1. barium actinium silver selenide (Ba2AcAg5Se6) (space group C2/m, #12): r2SCAN+rVV10 computed lowest direct energy gap with spin–orbit effects 1.57 eV
2. Mg2RhBi5 (space group Cmcm): r2SCAN+rVV10 density of states at the Fermi energy 0.42 per eV per atom
3. La4HfAs5 (space group I4): r2SCAN+rVV10 density of states at the Fermi energy 0.23 per eV per atom
4. CsRb(IO3)2 (space group Pm, #6): r2SCAN electron effective mass along [001] 0.46 m₀, electron effective mass along b 0.53 m₀, electron m* (∥ a) 1.3 m₀
5. Hf2AgCu intermetallic (space group P4mm, #99): PET-MAD-S 1.6 (machine-learned potential) lowest zone-centre optic mode frequency (negative when imaginary) 111.9 1/cm
6. yttrium actinium iron oxide (YAcFe2O6) (space group Cm, #8): HSE06 computed bandgap 3.59 eV
7. titanium telluride (Ti3Te5) (space group P-1, #2): r2SCAN+rVV10 24 component of the elastic stiffness tensor in Voigt notation 10.4 GPa, 25 component of the elastic stiffness tensor in Voigt notation -5.2 GPa, 26 component of the elastic stiffness tensor in Voigt notation -2.5 GPa, 34 component of the elastic stiffness tensor in Voigt notation 0.5 GPa, 35 component of the elastic stiffness tensor in Voigt notation 8.7 GPa, 36 component of the elastic stiffness tensor in Voigt notation -0.9 GPa
8. magnesium vanadium oxide (MgV5O10) (space group P1, #1): r2SCAN+U and HSE06 ν of the strongest IR band 548 1/cm, highest infrared intensity among the vibrational modes 3117 km/mol, total IR intensity 18471 km/mol, maximum polar LO phonon wavenumber 841 1/cm
9. Sn3Hf3C4Ge2 (space group P3m1, #156), at 1 GPa: HSE06 computed bandgap 0.00 eV
10. Cu3Bi intermetallic (space group I4/mmm, #139): PBEsol DOS near E_F (about ±0.2 eV) 0.331 states/eV per atom, Fermi velocity averaged over the Fermi surface 8.887 10⁵ m/s, total-energy difference E − E_P63/mmc 99.96 meV per atom
11. Y8Pt8O27 (space group Pmm2): r2SCAN shear elastic modulus 96 GPa, E-modulus 248 GPa
12. (010)-oriented digallium trisulfide surface (space group Imm2, #44), GaS termination above S, from the bulk band edges: HSE06 surface ionization potential (IP) 6.80 eV
13. CaCu5 (space group P6/mmm), (10-11) surface, ending in half a plane of Cu over Cu and CaCu2: r2SCAN surface relaxation Δz of the outer Cu atoms (relative to the slab center, outward positive) -0.17 angstrom
14. AgP4N7 (space group Pmn21, #31): r2SCAN r2SCAN E_g w/o SOC 3.57 eV
15. NaVO2F2 (space group P21), holes: HSE06 + SOC Seebeck coefficient (1e+18 cm⁻³ doping, 600 K) 794 μV/K, Seebeck coefficient (1e+19 cm⁻³ doping, 600 K) 596 μV/K, Seebeck coefficient (1e+20 cm⁻³ doping, 600 K) 397 μV/K, Seebeck coefficient (1e+21 cm⁻³ doping, 600 K) 194 μV/K
16. TaPd6Au5 intermetallic (space group Cmmm, #65): r2SCAN Re(ε) at 633 nm -2.0, imaginary part of the dielectric function at 633 nm 32
17. AgAuZn (space group Cm): r2SCAN E_f -0.12 eV per atom
18. amorphous Sn78Zn15Ga7 oxide: r2SCAN+rVV10 (remark: a learned potential made the glass) mass density (ρ) 6.37 g/cm^3
19. amorphous Ti29.9Bi4.1O66: r2SCAN+rVV10 (remark: a learned potential made the glass) site-averaged Bi Born charge 4.85 e, site-averaged O Born charge -2.69 e, site-averaged Ti Born charge 5.28 e
20. Tb3Cu3Sb4 (space group I-43d): r2SCAN electron Fröhlich coupling constant 0.158, polaron binding energy for electrons 2.4 meV, electron polaron effective mass 0.25 m₀, hole Fröhlich parameter α_h 0.279, polaronic binding energy of a hole 4.2 meV, hole polaron effective mass 0.85 m₀
21. palladium hafnium oxide (PdHfO4) (space group P2/c, #13): r2SCAN E_f -2.03 eV per atom
22. palladium(II) selenate (space group C2/c, #15): HSE06 computed bandgap 3.38 eV
23. ZnSnGePBi (space group P1, #1): PBEsol E_f 0.10 eV per atom
24. rubidium magnesium cadmium fluoride (Rb3Mg2CdF9) (space group P-3m1, #164): HSE06 computed bandgap 7.69 eV
25. Ni4Pd5 intermetallic (space group Immm, #71): r2SCAN magnetization M 0.59 μB/atom
26. ilmenite-type calcium metastannate, +1% equibiaxial strain in (0001): PBEsol lowest zone-centre optic mode frequency (negative when imaginary) 150.5 1/cm, average ε_∞ 3.965, orientationally averaged refractive index in the long-wavelength limit 1.991, double refraction (n_e − n_o) -0.110
27. cubic zinc monoselenide, -3% uniaxial deformation along [001]: r2SCAN static relative permittivity 9.4; vs measured: unstrained ZnSe (F-43m): static permittivity 9.1 (unclamped)
28. rubidium actinium protactinium sulfide (Rb2Ac2PaS6) (space group C2/m, #12): r2SCAN+rVV10 valence-band hole effective mass at an angle of 3° to a 44 m₀
29. lanthanum rhodium iridium phosphide (La2Rh3IrP4) (space group P-4m2, #115): r2SCAN computed bandgap 0.00 eV
30. Ge2SnSiO8 (space group Pmmm, #47), +1% uniaxial deformation along [001]: GW (G₀W₀@PBEsol) computed bandgap 3.68 eV
31. Hg (space group R-3m): r2SCAN imaginary dielectric function ε_2 (interband only) at 0.5 eV 0.00, imaginary dielectric function ε_2 (interband only) at 0.75 eV 0.21, imaginary dielectric function ε_2 (interband only) at 1 eV 2.0, imaginary dielectric function ε_2 (interband only) at 1.25 eV 3.6, imaginary dielectric function ε_2 (interband only) at 1.5 eV 4.5, imaginary dielectric function ε_2 (interband only) at 2 eV 6.9
32. silver cobalt selenide (AgCoSe4) (space group P2/m, #10): r2SCAN ρλ figure of merit along the worst transport axis 239 ×10⁻¹⁶ Ω m²